Computed values

Mn2AcBa3O8 [#38] by r2SCAN+U → N(E_F) with SOC 0.04 per eV per atom
Zn2HgCs2Se4 [#12] by r2SCAN+rVV10 → splitting of the top two valence bands 0.73 eV